Calculated properties

According to r2SCAN meta-GGA, Ca₆In₅Ge (space group #65) has a N(EF) of 0.40 per eV per atom.
According to r2SCAN meta-GGA, Pd₂Pt₂Cu (space group #166) has a N(EF) of 1.16 per eV per atom.
According to r2SCAN+rVV10, PaSn4S7 (space group Cm) has a N(EF) of 0.40 per eV per atom.
According to r2SCAN meta-GGA, PdPt₂AgB (space group #123) has a N(EF) of 0.11 per eV per atom.
At the r2SCAN meta-GGA level, Ca₃In₁₂Sn (space group #123) shows a N(EF) of 0.46 per eV per atom.
According to r2SCAN meta-GGA, Y5Si4 (space group Pnma) has a N(EF) of 0.70 per eV per atom.
According to r2SCAN meta-GGA, ZrCoGe2 (space group P4/nmm) has a N(EF) of 0.43 per eV per atom.
According to r2SCAN meta-GGA, TiCuAl₂ (space group #123) has a N(EF) of 0.52 per eV per atom.
According to r2SCAN meta-GGA, Y₂AuAl₃ (space group #8) has a N(EF) of 0.47 per eV per atom.
According to r2SCAN meta-GGA, TiCoGa₂ (space group #63) has a N(EF) of 0.48 per eV per atom.
According to r2SCAN meta-GGA, Rh₄Zn (space group #87) has a N(EF) of 0.91 per eV per atom.
According to r2SCAN meta-GGA, La₂MgAu₃Al₄ (space group #115) has a N(EF) of 0.47 per eV per atom.
According to r2SCAN meta-GGA, MnPdTiSe₄ (space group #8) has a N(EF) of 0.49 per eV per atom.
At the r2SCAN meta-GGA level, Y5Rh4Si10 (space group P4/mbm) shows a N(EF) of 0.38 per eV per atom.
At the r2SCAN meta-GGA level, ScZrRuAg (space group P4mm) shows a N(EF) of 0.85 per eV per atom.
According to r2SCAN meta-GGA, Ca2IrPt3Ge4 (space group P-4m2) has a N(EF) of 0.31 per eV per atom.
At the r2SCAN meta-GGA level, Sc3Ga4Al2 (space group C2/m) shows a N(EF) of 0.35 per eV per atom.
According to r2SCAN meta-GGA, Sc₆Zn₂ON (space group #225) has a N(EF) of 0.38 per eV per atom.
At the r2SCAN meta-GGA level, La3Rh2 (space group R-3c) shows a N(EF) of 0.52 per eV per atom.
At the r2SCAN meta-GGA level, Mg₂GaSn₂ (space group #36) shows a N(EF) of 0.33 per eV per atom.
According to r2SCAN meta-GGA, Pd8SnAs2 (space group P-1) has a N(EF) of 0.34 per eV per atom.
According to r2SCAN+rVV10, RbAcAu₂Sb₂ (space group #164) has a N(EF) of 0.15 per eV per atom.
At the r2SCAN meta-GGA level, Ti₂NiPdCu₂In₂ (space group #115) shows a N(EF) of 0.46 per eV per atom.
According to r2SCAN+rVV10, K₃NpSn₂Se₆ (space group #12) has a N(EF) of 0.32 per eV per atom.
At the r2SCAN meta-GGA level, Sc3Fe (space group Pnma) shows a N(EF) of 0.55 per eV per atom.
According to r2SCAN meta-GGA, EuCuP (space group #194) has a N(EF) of 0.42 per eV per atom.
At the r2SCAN meta-GGA level, Ta2RhPt (space group P4/mmm) shows a N(EF) of 0.62 per eV per atom.
According to r2SCAN meta-GGA, D022 TaPd₃ has a N(EF) of 0.33 per eV per atom.
According to r2SCAN meta-GGA, VGeAs (space group P4/nmm) has a N(EF) of 0.27 per eV per atom.
At the r2SCAN meta-GGA level, Sc₄NiRh₂Ga (space group #166) shows a N(EF) of 0.53 per eV per atom.
At the r2SCAN meta-GGA level, Zr₂MnIr (space group #123) shows a N(EF) of 0.84 per eV per atom.
According to r2SCAN meta-GGA, Cs₃Ca₄F₁₂ (space group #229) has a N(EF) of 0.87 per eV per atom.